Simulation summary

Within DFT-r2SCAN, the Fe-Ni compound FeNi₂ (space group #12) is found to have an electric field gradient Vzz at Fe of -2.76 ×10²¹ V/m² and a Fe-site field-gradient asymmetry parameter of 0.01.

Within DFT-r2SCAN, Sc7C2Bi3 (space group Cmmm) is found to have an electric field gradient Vzz at C of 0.43 ×10²¹ V/m² and a C-site field-gradient asymmetry parameter of 0.69.